DFT results

Ta3NbW2Ag2 (Pmm2) by GGA-PBEsol → electronic density of states near the Fermi level (within about 0.2 eV) 0.832 states/eV per atom
AgPd<sub>2</sub>Sr<sub>2</sub> (C2/c, monoclinic) by PET-OMAD-S (machine-learned potential) (remark: without LO-TO splitting) → highest-frequency Γ mode without LO–TO splitting 173 1/cm
wurtzite-derived Mg<sub>2</sub>N<sub>3</sub>P by r²SCAN (remark: signs depend on the cell's orientation) → electrooptic constant r<sub>33</sub> -1.38 pm/V, electrooptic constant r<sub>13</sub> 0.21 pm/V, electrooptic constant r<sub>42</sub> -0.21 pm/V, electrooptic constant r<sub>23</sub> 0.11 pm/V, electrooptic constant r<sub>51</sub> 0.04 pm/V
Al<sub>3</sub>B<sub>4</sub>HoO<sub>12</sub> (R32, rhombohedral), substitutional Mg impurity at the Ho site by r2SCAN with HSE06 band edges (remark: further charges may be stable) → zero-phonon line for electron capture in charge state 0 6.14 eV, Franck-Condon shift d<sub>FC</sub> for capture of an electron by a center of charge 0 1.33 eV, mean phonon energy ħω for electron capture at q = 0 100 meV, lower-bound Huang-Rhys factor for capture of an electron by the defect with charge 0 13.3, classical NMP barrier (e⁻ capture, initial charge state 0) 4.34 eV, luminescence band maximum for radiative capture of an electron by the defect with charge 0 4.81 eV